SrCa5O6 (C2/m), N atom occupying an O lattice site, Wyckoff position 4i (0.26, 0, 0.74) by r2SCAN with HSE06 band edges (remark: further charges may be stable) => photoluminescence linewidth at 300 K for recombination of a conduction-band electron with the defect in charge state 0 0.60 eV
ordered Ga0.25Al1.75O3 (R-3), interstitial Ga by r2SCAN with HSE06 band edges => spectral width of the emission at T = 300 K (h⁺ capture, initial q = -1) 0.71 eV
Hf3SiO8 (I-42m), interstitial Si by r2SCAN with HSE06 band edges => spectral width of the emission at T = 300 K (h⁺ capture, initial q = -1) 0.68 eV
wolframite-type MgMoO4 (P2/c), Gd atom occupying a Mg lattice site by r2SCAN with HSE06 band edges (remark: further charges may be stable) => spectral width of the emission at T = 300 K (h⁺ capture, initial q = 0) 0.60 eV
Ge2SiAs3 (C2/m), Si vacancy by r2SCAN+rVV10 with HSE06 band edges (remark: further charges may be stable) => spectral width of the emission at T = 300 K (h⁺ capture, initial q = -1) 0.24 eV
Ba2SrWO6 (R-3), K on Ba's site by r2SCAN with HSE06 band edges => photoluminescence linewidth at 300 K for recombination of a conduction-band electron with the defect in charge state 0 0.77 eV
SrBiO2Br (Cmcm), Se atom occupying a Br lattice site by r2SCAN with HSE06 band edges => photoluminescence linewidth at 300 K for recombination of a conduction-band electron with the defect in charge state 0 0.45 eV
Li3NbO4 (P2/c), interstitial Li by r2SCAN with HSE06 band edges (remark: further charges may be stable) => spectral width of the emission at T = 300 K (h⁺ capture, initial q = 0) 0.74 eV
antifluorite Na2Se, Pr atom occupying a Na lattice site by r2SCAN+rVV10 with HSE06 band edges (remark: further charges may be stable) => spectral width of the emission at T = 300 K (h⁺ capture, initial q = +1) 0.36 eV
ordered Ga0.75Al0.25N (Pm), C atom occupying a N lattice site, Wyckoff site 1a, x = 0.88, y = 0, z = 0.67 by r2SCAN with HSE06 band edges => photoluminescence linewidth at 300 K for recombination of a conduction-band electron with the defect in charge state 0 0.39 eV
melilite-type Sr2ZnSi2O7, Si-on-Zn antisite by r2SCAN with HSE06 band edges (remark: further charges may be stable) => spectral width of the emission at T = 300 K (h⁺ capture, initial q = 0) 0.91 eV
ordered Ba0.25Sr0.75F2 (Pm-3m), K atom occupying a Ba lattice site by r2SCAN with HSE06 band edges (remark: further charges may be stable) => photoluminescence linewidth at 300 K for recombination of a conduction-band electron with the defect in charge state 0 1.04 eV
Ca2PdO4 (Pbam), N on O's site, site 4g at 0.21 0.05 0 by r2SCAN with HSE06 band edges => spectral width of the emission at T = 300 K (h⁺ capture, initial q = -1) 0.42 eV
K4GeSe4 (P-43n), F on Se's site, site 24i at 0.1 0.35 0.61 by r2SCAN+rVV10 with HSE06 band edges (remark: further charges may be stable) => spectral width of the emission at T = 300 K (h⁺ capture, initial q = -1) 0.48 eV
CaZr2TeO8 (Cmmm), Zr vacancy by r2SCAN with HSE06 band edges => photoluminescence linewidth at 300 K for recombination of a conduction-band electron with the defect in charge state -1 0.84 eV
KCu4AsS4 (P21), S vacancy, Wyckoff site 2a, x = 0.34, y = 0.44, z = 0.95 by r2SCAN with HSE06 band edges (remark: further charges may be stable) => photoluminescence linewidth at 300 K for recombination of a conduction-band electron with the defect in charge state +1 0.28 eV
PbFCl-type NdSF, Mg atom occupying a Nd lattice site by r2SCAN with HSE06 band edges (remark: further charges may be stable) => photoluminescence linewidth at 300 K for recombination of a conduction-band electron with the defect in charge state 0 0.48 eV
1T-HfS2 (P-3m1), P atom occupying a S lattice site by HSE06 hybrid DFT => photoluminescence linewidth at 300 K for recombination of a conduction-band electron with the defect in charge state 0 0.39 eV
MgSn2O3 (Pnma), Mg-on-Sn antisite, crystallographic site 4c, frac. coords. [0.27, 0.25, 0.5] by r2SCAN with HSE06 band edges (remark: further charges may be stable) => spectral width of the emission at T = 300 K (h⁺ capture, initial q = -2) 0.47 eV
Zn3WN4 (Pmn21), Ce atom occupying a Zn lattice site, Wyckoff site 2a, x = 0, y = 0.17, z = 0 by r2SCAN with HSE06 band edges => photoluminescence linewidth at 300 K for recombination of a conduction-band electron with the defect in charge state +2 0.39 eV
Al2O3 (Pna21), Al vacancy, site 4a at 0.18 0.35 0.2 by r2SCAN with HSE06 band edges => photoluminescence linewidth at 300 K for recombination of a conduction-band electron with the defect in charge state -2 0.84 eV
YBS3O12 (C2/c), O vacancy, site 8f at 0.15 0.15 0.32 by r2SCAN with HSE06 band edges (remark: further charges may be stable) => photoluminescence linewidth at 300 K for recombination of a conduction-band electron with the defect in charge state +1 1.04 eV
SrGa2O4 (P21/c), interstitial Ga by r2SCAN with HSE06 band edges (remark: further charges may be stable) => spectral width of the emission at T = 300 K (h⁺ capture, initial q = +1) 0.71 eV
ferroelectric LiTaO3, Mo atom occupying a Li lattice site by DD-RSH-CAM => photoluminescence linewidth at 300 K for recombination of a conduction-band electron with the defect in charge state +4 0.79 eV